DFT results

* PtSrBaO4 (No. 107): HSE06 calculated smallest direct gap 1.21 eV, bandgap calculated with spin–orbit coupling (SOC) 0.79 eV, calculated Eg^dir (with SOC) 1.35 eV
* Li2PbThTe4 (P2/m): r2SCAN+rVV10 average Bader volume per Li atom 4.4 Å³, average Bader volume per Pb atom 26.5 Å³, average Bader volume per Th atom 24.1 Å³, average Bader volume per Te atom 46.2 Å³
* Sn4Mo3ReW4 (No. 38): r2SCAN+SOC mean density of states in a window of roughly ±0.4 eV centred on EF 0.397 states/eV per atom
* Fe2CaSi2N (No. 139): MS-PBEl mean density of states in a window of roughly ±0.2 eV centred on EF 0.229 states/eV per atom, spin polarization near the Fermi level 4.49 %, maximum site-projected spin moment 1.731 Bohr magnetons
* zirconium disulfide (No. 166), freestanding sheet, 3-layer stack: r2SCAN+D3(BJ) cleavage energy Ecl 0.34 J/m²
* CeNa5S4 (No. 71): r2SCAN+rVV10 average Bader volume per Na atom 10.4 Å³, average Bader volume per Ce atom 20.9 Å³, average Bader volume per S atom 42.2 Å³
* ScSbO4 (No. 65), electrons as charge carriers: HSE06 + SOC highest power factor normalised by the relaxation time at 300 K 2.6 ×10¹⁰ W/(m K² s), highest power factor normalised by the relaxation time at 600 K 7.4 ×10¹⁰ W/(m K² s), highest power factor normalised by the relaxation time at 900 K 14 ×10¹⁰ W/(m K² s)
* boron nitride (No. 216), O_N-V_N associate: HSE06 (remark: O_N–v_N can rearrange into a lower defect; shallow levels aren't counted) highest stable charge state q_max 2 e, most negative stable charge state 0 e